{"compound": "CaGaBi2", "space_group": "P4/mmm", "method": "r2SCAN+rVV10", "unscreened plasma energy of free electrons [eV]": 6.76, "least unscreened plasma energy over polarisations [eV]": 4.27, "lowest plasmon [eV]": 12.82, "plasmonic quality −ε1/ε2 at 633 nm": 1.1, "sunlight absorbed by an opaque piece [%]": 23, "daylight through a 10 nm film [%]": 21}
{"compound": "Cs1 Mo2 O8 Sm1", "space_group": "P-3m1, no. 164", "method": "DFT (r2SCAN)", "hole mass (in the ab plane) [m_e]": 5.0, "hole mass (along c) [m_e]": 5.1}
{"compound": "Ruddlesden-Popper Sr2TiO4", "space_group": "I4/mmm, no. 139", "system": "migration of the Sr vacancy, ion charge: 2, path: the easiest", "method": "HSE06 on a learned potential's paths", "migration barrier [eV]": 1.73}
{"compound": "Bi2 O6 Ti1 Zn1", "space_group": "P4mm, no. 99", "method": "DFT (r2SCAN)", "electron density of states mass [m_e]": 0.39, "effective density of conduction states at 300 K [per cm³]": 6.2e+18, "distance to the next conduction band [eV]": 0.86, "hole mass [m_e]": 0.95, "hole density of states mass [m_e]": 2.6, "effective density of valence states at 300 K [per cm³]": 1.1e+20}